Computed values

1. Au(100)/RuSi(100): r2SCAN+rVV10 shortest distance across 2.40 Å, interface dipole 0.46 eV
2. TiSi₂(010) [Cmcm]/CsPbCl₃(100): r2SCAN+rVV10 shortest distance across 2.41 Å, interface dipole -0.199 eV
3. Fm-3m Au(110) on R-3m SrZrN2(10-14): r2SCAN+rVV10 shortest distance across 2.11 Å, interface dipole 2.15 eV
4. Rb₂O(110)/Si(111), lattice match 2: r2SCAN+rVV10 shortest distance across 1.65 Å
5. Pd(100)/BaS(100): r2SCAN+rVV10 shortest distance across 2.52 Å, interface dipole 2.47 eV
6. PaAs₂(001)/SnF₃(100): r2SCAN+rVV10 shortest distance across 2.36 Å, interface dipole -0.23 eV
7. Pm-3m AuZn(100) on Fm-3m YN(100): r2SCAN+rVV10 shortest distance across 2.03 Å, interface dipole 1.71 eV
8. Zn₂SnO₄(101) [spinel (111)]/cubic HfO₂(111): r2SCAN+rVV10 shortest distance across 1.85 Å